formula & symmetry & system & theory & remark & result & expt. \\
\hline
InRhF$_6$ & No. 148 & - & PET-MAD-S 1.6+D3(BJ) (machine-learned potential) & - & compression modulus 51 GPa & - \\
CsBrCl2 & P63/mmc & +1% biaxial strain in the (0001) plane & TASK & - & calculated minimum direct band gap 3.461 eV & - \\
NdZrSb & I4/mmm & - & r2SCAN+rVV10 & - & compression modulus 81 GPa & - \\
SnHg$_5$Se$_5$Te & No. 156 & - & OFR2 & - & electronic density of states near the Fermi level (within about 0.4 eV) 0.344 states/eV per atom & - \\
Sc$_2$AlGeC & No. 123 & - & r2SCAN & - & elastic modulus c$_{11}$ 227 GPa; elastic modulus c$_{12}$ 55.2 GPa; elastic modulus c$_{13}$ 59.8 GPa; elastic modulus c$_{33}$ 252 GPa; elastic modulus c$_{44}$ 76.7 GPa; elastic modulus c$_{66}$ 37.8 GPa & - \\
SrCuPb & No. 109 & using the SrCuGe cell parameters & PBEsol & - & lowest zone-centre optic mode frequency (negative when imaginary) 51.14 1/cm & - \\
VNiAl & No. 99 & - & r2SCAN & the magnetic order is undecided & maximum atomic magnetic moment μ$_{max}$ 1.42 Bohr magnetons; μ_0M_s 0.22 T; modulus of the electron spin polarization P(E$_F$) 10 %; lowest energy among non-FM spin configurations, referenced to FM 1 meV per magnetic atom & - \\
(11$\bar{2}$0) HgZn$_2$Se$_2$Te surface & No. 156 & thickness t = 6.3 Å & MS0 & - & conduction band minimum below the vacuum level 4.05 eV & - \\
ScSe2 & C2/m & - & r2SCAN & - & Fröhlich α (electrons) 0.825; electron polaron binding energy 28 meV; polaronic electron mass 0.58 m_0; hole polaron coupling constant (Froehlich alpha) 0.797; binding energy of the hole polaron 27 meV; polaron-renormalized hole effective mass 0.50 m_0 & - \\
Ag4TiSe4 & I-42m & - & r2SCAN + SOC & The undoped crystal's own electrons and holes change the coefficient by 10 μV/K or more up to 10¹⁸ per cm³ at 900 K, and the second set's often at heavier doping and lower temperature too. Those values hang on the gap, and on giving electrons and holes the same relaxation time. r2SCAN usually makes a gap too narrow & S$_a$ (undoped, 600 K) 356 μV K⁻¹; S$_a$ (undoped, 900 K) 379 μV K⁻¹; c-axis Seebeck coefficient α$_c$ (undoped, T = 900 K) -52 μV K⁻¹ & - \\
amorphous In49Ga32Mg12Zn7 oxide & - & - & r2SCAN+rVV10 & a learned potential made the glass & vibrational specific heat (harmonic, T = 100 K) 0.185 J/(g K); vibrational specific heat (harmonic, T = 150 K) 0.274 J/(g K); vibrational specific heat (harmonic, T = 200 K) 0.342 J/(g K); vibrational specific heat (harmonic, T = 250 K) 0.392 J/(g K); vibrational specific heat (harmonic, T = 300 K) 0.428 J/(g K); vibrational specific heat (harmonic, T = 400 K) 0.473 J/(g K) & - \\
hexagonal niobium disilicide & - & - & r2SCAN+rVV10 & - & formation energy per atom -0.56 eV per atom & formation enthalpy = -138.1 kJ/mol (hexagonal, 298 K) \\
RaCa7W7MoO32 & C2 & - & r2SCANh & - & cell volume per atom 13.5 A^3/atom & - \\
ordered BeTe$_{0.5}$Se$_{0.5}$ & No. 33 & - & r2SCAN & - & r2SCAN electronic dielectric constant 6.31 & - \\
SrCrF$_4$ & No. 140 & - & r2SCAN+U & - & Cr quadrupolar coupling magnitude 3.26 MHz; Cr NQR frequency ν$_{NQR}$ (highest line) 1.75 MHz; principal EFG component V$_{zz}$ at the F site 5.14 ×10²¹ V/m²; fluorine electric field gradient (EFG) asymmetry parameter 0.37 & - \\
CdTe (110) (F$\bar{4}$3m) on top of HfSiO$_4$ (101) (I4$_1$/amd) & - & - & r2SCAN+rVV10 & - & interface separation energy 0.46 J/m2; shortest nearest-neighbor distance across the interface 2.35 Å; potential step due to the interface dipole 0.38 eV & - \\